cubic ScMgCuGa (space group F-43m) by r2SCAN meta-GGA → enthalpy of formation -0.37 eV atom⁻¹
tetragonal EuHBr (space group P4/nmm) by r2SCAN meta-GGA → enthalpy of formation -1.56 eV atom⁻¹
monoclinic Lu5As2O10Cl (space group C2/m) by r2SCAN meta-GGA → enthalpy of formation -3.09 eV atom⁻¹
monoclinic Nb2WS4Se2 (space group Cm), free-standing 2D crystal, layer number N = 1 by rVV10 → enthalpy of formation -0.84 eV atom⁻¹
tetragonal MnCo3Pt2Ni2 (space group P-4m2) by HSE06 hybrid DFT (remark: doubtful: it includes the strain energy of another functional's geometry) → enthalpy of formation -0.30 eV atom⁻¹
orthorhombic RaUO4 (space group Pbcm) by r2SCAN meta-GGA → enthalpy of formation -3.39 eV atom⁻¹
tetragonal Pd6NiGa (space group P4/mmm) by DFT (PBEsol) → enthalpy of formation -0.22 eV atom⁻¹
tetragonal ordered InP0.5As0.5 (space group P4/mmm) by PET-OMAD-S (machine-learned potential) → enthalpy of formation -0.03 eV atom⁻¹
monoclinic CaLa7Sc8O24 (space group Pm) by r2SCAN meta-GGA → enthalpy of formation -3.73 eV atom⁻¹
CoSnNb2O8 (space group C2/m) by r2SCAN+U → enthalpy of formation -2.45 eV atom⁻¹
triclinic C12H22O4 (space group P-1) by r2SCAN+rVV10 → enthalpy of formation -0.31 eV atom⁻¹
Y2Ag4In3 (space group P-3m1) by r2SCAN+rVV10 (remark: doubtful: it includes the strain energy of another functional's geometry) → enthalpy of formation -0.34 eV atom⁻¹
tetragonal Ba2SrCaSb2 (space group P-4m2) by r2SCAN meta-GGA → enthalpy of formation -0.98 eV atom⁻¹
Cr6AlSi (space group Pm-3) by r2SCAN meta-GGA → enthalpy of formation -0.05 eV atom⁻¹
Ag2Sc2ZrS6 (space group P-31m) by r2SCAN meta-GGA → enthalpy of formation -1.53 eV atom⁻¹
Cu6ZnGe (space group P-6m2) by r2SCAN meta-GGA → enthalpy of formation -0.03 eV atom⁻¹
rhombohedral Li6PoO6 (space group R-3m) by r2SCAN meta-GGA → enthalpy of formation -1.78 eV atom⁻¹
monoclinic Cs2Hg3I8 (space group Cm) by revPBE (remark: it relaxed far from the starting structure) → enthalpy of formation -0.71 eV atom⁻¹
hexagonal LaRhP (space group P63/mmc) by r2SCAN meta-GGA → enthalpy of formation -1.38 eV atom⁻¹
CrB-type ScSi by MS2 → enthalpy of formation -0.78 eV atom⁻¹
orthorhombic Ba3Zn2O5 (space group Cmcm) by r2SCAN meta-GGA → enthalpy of formation -2.33 eV atom⁻¹
tetragonal PrNi2B2C (space group I4/mmm) by r2SCAN meta-GGA → enthalpy of formation -0.47 eV atom⁻¹
orthorhombic YNiSi2 (space group Cmcm) by r2SCAN meta-GGA → enthalpy of formation -0.87 eV atom⁻¹
tetragonal Ni5ZnGa4 (space group P4/mmm) by r2SCAN meta-GGA → enthalpy of formation -0.34 eV atom⁻¹